Within r2SCAN, Ru5Cu2Ni [R-3m] is found to have a formation enthalpy of 0.39 eV atom⁻¹.
Within r2SCAN+rVV10, VO2Cl [Pnma] is found to have a formation enthalpy of -2.17 eV atom⁻¹. Measurements on VO2Cl (phase not stated) find a formation enthalpy of -776.6 kJ/mol (298 K).
An isolated sheet of Nb2CSe2 [P-3m1] (1 ML) was studied in r2SCAN (remark: doubtful: it includes the strain energy of another functional's geometry), where its formation enthalpy equals -0.92 eV atom⁻¹.
Ba3Sr2CaF6 [C2/m] was studied in SevenNet-l3i5 (machine-learned potential) (remark: doubtful: it relaxed to a cell whose proportions differ from the given one's by over 8%), where its formation enthalpy equals -2.89 eV atom⁻¹.
ordered ScSn0.5Ge0.5 [P21/m] was studied in r2SCAN, where its formation enthalpy equals -0.75 eV atom⁻¹.
Within vdW-DF2, Na3Li3Zn2NiO6 [P31m] (remark: doubtful: it includes the strain energy of another functional's geometry) is found to have a formation enthalpy of -1.83 eV atom⁻¹.
Within revPBE+D3, weissbergite (TlSbS2) [P-1] (remark: D3 may have made this false) is found to have a formation enthalpy of -0.39 eV atom⁻¹.
CsAg2BrCl2 [Cmcm] was studied in r2SCAN, where its formation enthalpy equals -1.13 eV atom⁻¹.
RbSr2USe5 [Immm] was studied in r2SCAN+rVV10, where its formation enthalpy equals -1.78 eV atom⁻¹.
Within r2SCAN+U, CrSbPoO6 [P-31c] is found to have a formation enthalpy of -1.71 eV atom⁻¹.
Within rVV10, W3NbC4 [Cmm2] is found to have a formation enthalpy of -0.13 eV atom⁻¹.
LiTh2Si2 [P4/mbm] was studied in r2SCAN, where its formation enthalpy equals -0.63 eV atom⁻¹.
Within r2SCAN, Mg6Au5In [Immm] is found to have a formation enthalpy of -0.53 eV atom⁻¹.
FeInVF6 [C2] was studied in r2SCAN+U, where its formation enthalpy equals -2.63 eV atom⁻¹.
Within r2SCAN, Sr2Au8Bi [C2/m] is found to have a formation enthalpy of -0.43 eV atom⁻¹.
Ba2Pt3AgZn4 [P-4m2] was studied in r2SCAN, where its formation enthalpy equals -0.60 eV atom⁻¹.